Calculated properties

WNiGe (#62) was studied in PBEsol, where its cell volume (Z = 4) equals 159.1 Å³ and its volume per atom equals 13.26 Å³. GaAl7Sb8 (#156) was studied in r2SCAN, where its unit cell volume equals 470.2 Å³, its number of formula units Z equals 1 and its volume per atom equals 29.39 Å³. Mn8Pt7Be (#139) was studied in r2SCAN, where its unit cell volume (Z = 2) equals 460.5 Å³. TlTaSi3O9 (#188) was studied in r2SCAN, where its unit cell volume equals 399.0 Å³ and its number of atoms in the cell equals 28. Within r2SCAN, Pd4AlSi (#62) is found to have a unit-cell volume (Z = 4) of 349.7 Å³. Within r2SCAN, germanium(IV) sulfide (GeS2) (#152) is found to have a conventional cell volume (Z = 3) of 210.2 Å³. Within rVV10, C6H14Cl4CoP2 (#14) is found to have a unit cell volume of 1230 Å³ and a number of atoms in the cell of 108. Sc2RuAu (#225) was studied in PET-OMAD-S (machine-learned potential), where its unit cell volume (16 atoms) equals 274.6 Å³. SrPbTi2O6 (P4/mmm) was studied in r2SCAN, where its unit-cell volume equals 120.6 Å³, its number of atoms in the cell equals 10 and its volume per atom equals 12.06 Å³. Sr2MgSn3 (#8) was studied in PBEsol, where its unit cell volume (Z = 2) equals 353.3 Å³. Y4In2O9 (#8) was studied in SevenNet-0+D3(BJ) (machine-learned potential), where its conventional cell volume equals 404.3 Å³ and its number of formula units Z equals 2. BaSrMg4 (#186) was studied in PBEsol, where its unit cell volume equals 376.8 Å³ and its number of atoms in the cell equals 12.